DFT results

chalcopyrite CdSnAs2 in I-42d / r²SCAN+rVV10 / cell volume V: 447.5 Å³ / number of atoms in the cell: 16
Ag8In8Te15S in C2 / HSEsol / unit cell volume: 2059 Å³ / number of formula units Z: 2